At the r²SCAN + spin-orbit coupling level, negative charge carriers (e⁻) in SnCoCuS₄ (Imma, #74) (remark: The undoped crystal's own electrons and holes change the coefficient by 10 μV/K or more up to 10¹⁹ per cm³ at 600 K and up to 10²⁰ at 900 K, and the second set's often at heavier doping and lower temperature too. Those values hang on the gap, and on giving electrons and holes the same relaxation time. r2SCAN usually makes a gap too narrow) shows a 900 K Seebeck coefficient when doped to 1e+18 carriers per cubic centimeter of -189 uV/K, a 900 K Seebeck coefficient when doped to 1e+19 carriers per cubic centimeter of -263 uV/K, a 900 K Seebeck coefficient when doped to 1e+20 carriers per cubic centimeter of -327 uV/K and a 900 K Seebeck coefficient when doped to 1e+21 carriers per cubic centimeter of -159 uV/K. According to DFT (PBEsol), Cu₄CaP₂ (P4₂/mnm, #136) has a shear modulus of 63 GPa and a Young modulus of 161 GPa. According to r2SCAN meta-GGA, BiInPd₂ (Pbcm, #57) has a N(EF) of 0.39 per eV per atom. According to r2SCAN meta-GGA, Ga₂Cu₃Dy (P6/mmm, #191) has a reflectance at a wavelength of 450 nm of 39 %, a reflectance at a wavelength of 550 nm of 52 %, a reflectance at a wavelength of 633 nm of 57 % and a reflectance at a wavelength of 650 nm of 58 %. At the r²SCAN+rVV10 with HSE06 band edges level, the Ca₂Ta₂O₇(110)/Au₂O₃(010) interface shows an Ev(film) - Ev(substrate) of 0.68 eV and an Ec(film) - Ec(substrate) of 1.89 eV. At the r²SCAN+rVV10 with HSE06 band edges level, a S antisite on the As site (S_As) in As₂SeS₂ (P2₁/c, #14) (4e site (0.05, 0.13, 0.28)) (remark: further charges may be stable) shows an E_ZPL (hole capture, initial charge -1) of 0.94 eV, a Franck-Condon shift dFC for capture of a hole by a center of charge -1 of 0.37 eV, an average vibrational quantum for hole capture by a center of charge -1 of 15 meV, a Huang–Rhys factor (lower bound) for hole capture in the -1 charge state of 24.7, a classical activation energy for non-radiative capture of a hole by the defect with charge -1 of 0.22 eV and a peak photon energy emitted if hole capture by the -1 charge state is radiative of 0.57 eV. According to DD-r²SCANH, ordered Sn₀.₅Si₀.₅O₂ (Cmmm, #65) (P = 15 GPa) has a theoretical energy gap of 6.21 eV. According to r²SCAN+U, Co₂Ba₃O₈ (R3̄m, #166) has a nearest-neighbour bond length d(Co–O) of 1.67 angstrom and a nearest-neighbour bond length d(Ba–O) of 2.62 angstrom.